Calculated properties

At the DFT (PBEsol) level, MnFe2PtNi2 (P4mm) (remark: doubtful) shows a net magnetic moment of 0.00 μB per formula unit.
According to r2SCAN meta-GGA, TaCo6Al5 (Cmmm) has a net moment of 0.00 μB/formula unit.
At the r2SCAN meta-GGA level, Hf3WN6 (Pcca) shows a net magnetic moment per formula unit of 0.00 μB.
At the r2SCAN meta-GGA level, LiBi2VO6 (R3) shows a total magnetic moment of 0.00 μB per formula unit.
According to r2SCAN+rVV10, Cs2LiRhF6 (P-3m1) has a net moment of 0.00 μB per formula unit.
According to r2SCAN meta-GGA, BaEuCu2Se2F2 (P4mm) has a net moment of 7.00 μB/formula unit.
According to r2SCAN+SOC, V2CrB6 (P6/mmm) has a net magnetic moment of 1.33 μB/formula unit.
At the r2SCAN meta-GGA level, TiSb2 (I4/mcm) shows a total magnetic moment of 0.00 μB/formula unit.
At the r2SCAN meta-GGA level, La4TiAsTe2 (P2/m) (remark: another spin order may be lower) shows a magnetic moment of 5.57 μB per formula unit.
At the r2SCAN meta-GGA level, HfTiV2O8 (Cm) (remark: another spin order may be lower) shows a total magnetic moment of 2.00 μB per formula unit.
At the r2SCAN+rVV10 level, Cs2AgInCl6 double perovskite (Fm-3m) shows a net magnetic moment of 0.00 μB/formula unit.
According to r2SCAN+rVV10, ScNbI7 (C2/m) has a magnetic moment of 0.00 μB per formula unit.
At the r2SCAN meta-GGA level, Co2NiP2O8 (P21/c) shows a magnetic moment of 0.00 μB per formula unit.
At the DFT (PBE) level, K2NaOsO6 (Fm-3m) shows a total magnetic moment of 1.0 μB/formula unit.
At the BLYP level, Cu3CdTi4O12 (Im-3) (remark: in its own antiferromagnetic order) shows a net magnetic moment of 0.00 μB/formula unit.
According to r2SCAN meta-GGA, CaSc2Ni (P4/nmm) (remark: the magnetic order is undecided) has a total magnetic moment of 1.02 μB per formula unit.
At the r2SCAN+U level, Ag5Cr2F12 (C2/m) shows a magnetic moment of 0.00 μB per formula unit.
According to HSE06 hybrid DFT, Sc3Mn2Zn (P4/mmm) (remark: another spin order may be lower) has a total magnetic moment per formula unit of 7.38 μB.
According to HISS, Rb2ReBr6 (Fm-3m) (remark: not the ground state) has a net moment of 3.00 μB/formula unit.
According to HSE06 hybrid DFT, Mn3Ga (Fm-3m) (remark: not the ground state) has a net magnetic moment per formula unit of 12.64 μB.
At the r2SCAN meta-GGA level, Zn3BeSe4 (R3m) shows a total spin moment of 0.00 μB per formula unit.
According to r2SCAN meta-GGA, WIr2Zn (Pmmm) has a total magnetic moment of 0.00 μB/formula unit.
According to DFT (PBEsol), Ca6Ta7N14 (R-3) has a net magnetic moment of 0.00 μB per formula unit.
According to DFT (PBEsol), YFeB (P4/nmm) (remark: doubtful: it relaxed to a cell whose proportions differ from the given one's by over 8%) has a total spin moment of 0.81 μB per formula unit.